{"formula": "Zn5Pd4Ca2", "sg": "#69", "xc": "r2SCAN meta-GGA", "plasma frequency [eV]": 4.15, "rms Fermi velocity [×10⁵ m/s]": 6.21, "resistivity times mean free path [×10⁻¹⁶ Ω m²]": 19.9, "lowest plasma frequency [eV]": 2.99, "highest plasma frequency [eV]": 5.78, "resistivity times mean free path along best axis [×10⁻¹⁶ Ω m²]": 11.5}
{"formula": "HfMn2Tl3Te6", "sg": "#12", "xc": "r2SCAN+rVV10", "plasma frequency [eV]": 1.99, "rms Fermi velocity [×10⁵ m/s]": 3.86, "resistivity times mean free path [×10⁻¹⁶ Ω m²]": 53.7, "lowest plasma frequency [eV]": 1.81, "highest plasma frequency [eV]": 2.24, "resistivity times mean free path along best axis [×10⁻¹⁶ Ω m²]": 45.1}
{"formula": "Al2AgSr", "sg": "#63", "xc": "r2SCAN meta-GGA", "plasma frequency [eV]": 4.50, "rms Fermi velocity [×10⁵ m/s]": 6.94, "resistivity times mean free path [×10⁻¹⁶ Ω m²]": 18.0, "lowest plasma frequency [eV]": 3.90, "highest plasma frequency [eV]": 4.81, "resistivity times mean free path along best axis [×10⁻¹⁶ Ω m²]": 16.7}
{"formula": "GaIr2BaP", "sg": "#107", "xc": "r2SCAN meta-GGA", "plasma frequency [eV]": 2.95, "rms Fermi velocity [×10⁵ m/s]": 5.98, "resistivity times mean free path [×10⁻¹⁶ Ω m²]": 34.4, "lowest plasma frequency [eV]": 2.55, "highest plasma frequency [eV]": 3.62, "resistivity times mean free path along best axis [×10⁻¹⁶ Ω m²]": 24.9}